Si-Al-O-N glass (cation ratio Si:Al = 83:17, N/(N+O) = 0.05) | r2SCAN+rVV10 (remark: a learned potential made the glass) | vibrational entropy at 300 K: 1.64 k_B per atom | zero-point energy: 103 meV/atom
In5 Ru1 Y1 in P4/mmm, no. 123 | PBEsol+DMFT | electronic heat capacity coefficient γ: 6.615 mJ/(mol K²)
Eu2 Na3 Sb3 Sr1 in Amm2, no. 38 | r2SCAN+rVV10 | energy above hull: 1 meV/atom | cohesive energy: 3.05 eV/atom | states at Fermi level: 0.014 per eV per atom | unenhanced Sommerfeld coefficient: 0.27 mJ/(mol K²) | density: 4.99 g/cm³ | formation energy with spin-orbit coupling: -0.994 eV/atom
Bi5 Hf1 La3 in P63/mcm, no. 193 | r2SCAN+rVV10 | energy above hull: 0.0 meV/atom | cohesive energy: 4.56 eV/atom | states at Fermi level: 0.34 per eV per atom | unenhanced Sommerfeld coefficient: 7.11 mJ/(mol K²) | density: 10.04 g/cm³ | formation energy with spin-orbit coupling: -0.999 eV/atom
N6 Sr1 Zr4 in Cmcm, no. 63 | r2SCAN meta-GGA | isochoric heat capacity (50 K): 29 J/(mol K) | isochoric heat capacity (100 K): 85 J/(mol K) | isochoric heat capacity (200 K): 168 J/(mol K) | isochoric heat capacity (298 K): 212 J/(mol K) | isochoric heat capacity (600 K): 255 J/(mol K) | isochoric heat capacity (1000 K): 267 J/(mol K)
Cr2 Ga6 Hf3 in Pmmn, no. 59 | r2SCAN meta-GGA | energy above hull: 0.0 meV/atom | cohesive energy: 4.33 eV/atom | states at Fermi level: 0.49 per eV per atom | unenhanced Sommerfeld coefficient: 12.6 mJ/(mol K²) | density: 9.58 g/cm³ | formation energy with spin-orbit coupling: -0.416 eV/atom
B2 Co5 Mg2 W1 in P4/mbm, no. 127 | r2SCAN meta-GGA | energy above hull: 110 meV/atom | cohesive energy: 4.81 eV/atom | states at Fermi level: 0.45 per eV per atom | unenhanced Sommerfeld coefficient: 10.7 mJ/(mol K²) | density: 8.25 g/cm³ | formation energy with spin-orbit coupling: -0.064 eV/atom
La1 Ni1 Zn11 in C2/m, no. 12 | r2SCAN meta-GGA | energy above hull: 63 meV/atom | cohesive energy: 2.15 eV/atom | states at Fermi level: 0.35 per eV per atom | unenhanced Sommerfeld coefficient: 10.7 mJ/(mol K²) | density: 7.64 g/cm³
F7 La1 Si1 in P21/c, no. 14 | r2SCAN meta-GGA | vibrational entropy (50 K): 18.0 J/(mol K) | vibrational entropy (100 K): 57.6 J/(mol K) | vibrational entropy (200 K): 134.1 J/(mol K) | vibrational entropy (298 K): 198.0 J/(mol K) | vibrational entropy (600 K): 333.9 J/(mol K) | vibrational entropy (1000 K): 442.8 J/(mol K)
Al4 Ir2 Rh1 in R-3m, no. 166 | r2SCAN meta-GGA | energy above hull: 37 meV/atom | cohesive energy: 5.84 eV/atom | states at Fermi level: 0.44 per eV per atom | unenhanced Sommerfeld coefficient: 7.21 mJ/(mol K²) | density: 9.57 g/cm³ | formation energy with spin-orbit coupling: -0.959 eV/atom
Ce5PuP6 in C2/m | r2SCAN meta-GGA | energy above hull: 4 meV/atom | cohesive energy: 5.34 eV/atom | states at Fermi level: 1.07 per eV per atom | unenhanced Sommerfeld coefficient: 30.4 mJ/(mol K²) | density: 6.09 g/cm³ | formation energy with spin-orbit coupling: -1.717 eV/atom
Tb3CoNi in C2/m | PBEsol+DMFT at 600 K with a fixed double counting (remark: 4f levels left out) | magnetic ions' share of the states at the poorer edge of the gap by DMFT, taken as 0 if there is no gap or a wide band sets it: 0.00 % | electronic heat capacity coefficient by DMFT: 12.05 mJ/(mol K²)